DFT results

anisotropic Eliashberg theory in r2SCAN predicts that rock-salt HfN [Fm-3m] has an anisotropic Migdal–Eliashberg critical temperature T_c calculated with r²SCAN of 13.8 K. Experimentally, it has a superconducting temperature of 8.8 K (B1 (NaCl type), about 0% nonmetal vacancies).
anisotropic Eliashberg theory in r2SCAN predicts that Pd2PoTe [#187] has an anisotropic Migdal–Eliashberg critical temperature T_c calculated with r²SCAN of 2.3 K.